DFT results

Formula; Space group; Method; Result
BaSc2(P2O7)2; P-1; r2SCAN; "high-frequency dielectric constant ε∞ 2.68; ε_ionic 5.60; refr. index 1.64; refractive index anisotropy (Δn) 0.028; sub-bandgap reflectance 0.058; electronic polarizability αe 26.0 Å³ per formula unit"
FrCuCm2S4; Cmcm; r²SCAN+rVV10; "hole mass along the a-axis 1.2 m_0; c-axis hole effective mass 3.4 m_0; effective hole mass parallel to b 4.8 m_0"